{"compound": "Hf1 S4 Sn1", "space_group": "P-3m1, #164", "method": "r2SCAN+rVV10", "conventional cell volume (6 atoms) [Å³]": 135.7, "volume per atom [Å³]": 22.62}
{"compound": "TiS", "space_group": "P-6m2", "method": "MACE-MPA-0 (machine-learned potential)", "conventional cell volume [Å³]": 29.93, "number of atoms in the cell": 2}
{"compound": "Ga1 Si3", "space_group": "I-42d, #122", "method": "r2SCAN", "unit cell volume (16 atoms) [Å³]": 336.2, "volume per atom [Å³]": 21.01}
{"compound": "Lu1 N1 Sc2 Zn1", "space_group": "P4/mmm, #123", "method": "mBEEF", "cell volume V [Å³]": 90.21, "number of atoms in the cell": 5}
{"compound": "Cd1 Hg3 Se4", "space_group": "P-43m, #215", "method": "WC", "unit cell volume [Å³]": 233.1, "number of formula units Z": 1, "volume per atom [Å³]": 29.14}
{"compound": "Ni3 W1", "space_group": "Pmmn, #59", "method": "r2SCAN", "unit cell volume [Å³]": 92.56, "number of formula units Z": 2, "volume per atom [Å³]": 11.57}
{"compound": "Li12 Ni1 Pt1", "space_group": "P2/m, #10", "method": "PBEsol", "volume of the unit cell (14 atoms) [Å³]": 218.3}
{"compound": "La1 Na1 O6 Re1 Tc1", "space_group": "R3, #146", "method": "r2SCAN", "unit cell volume (hexagonal axes, Z = 3) [Å³]": 359.7, "volume per atom [Å³]": 11.99}
{"compound": "Nb2 O7 Ra2", "space_group": "Cmcm, #63", "method": "HSE06", "cell volume [Å³]": 663.5, "number of formula units Z": 4, "volume per atom [Å³]": 15.08}
{"compound": "Cd3MnSe4", "space_group": "R3m", "method": "HSE12s", "remark": "not the ground state", "unit-cell volume (hexagonal axes) [Å³]": 679.8, "number of formula units Z": 3}
{"compound": "As1 Ni1 Pd1", "space_group": "P-62m, #189", "method": "optPBE-vdW", "volume of the conventional unit cell (Z = 3) [Å³]": 130.0}
{"compound": "Si3 Sn2", "space_group": "Cm, #8", "method": "r2SCAN+rVV10", "unit cell volume [Å³]": 502.2, "number of formula units Z": 4}
{"compound": "Ag1 F6 K1 Pt1", "space_group": "P312, #149", "method": "PET-OMat-S (machine-learned potential)", "cell volume [Å³]": 168.4, "number of atoms in the cell": 9, "volume per atom [Å³]": 18.71}
{"compound": "MgCd2HgTe4", "space_group": "Pm", "method": "PET-OMat-S (machine-learned potential)", "unit cell volume [Å³]": 288.0, "number of formula units Z": 1}
{"compound": "S4 Sn1 Ti1", "space_group": "Pc, #7", "method": "PBE", "remark": "doubtful: it relaxed to a cell whose proportions differ from the given one's by over 8%", "cell volume (12 atoms) [Å³]": 256.8, "volume per atom [Å³]": 21.40}
{"compound": "H2 In1 O4 Ti1", "space_group": "Pm, #6", "method": "MACE-MPA-0 (machine-learned potential)", "conventional cell volume [Å³]": 77.96, "number of formula units Z": 1, "volume per atom [Å³]": 9.745}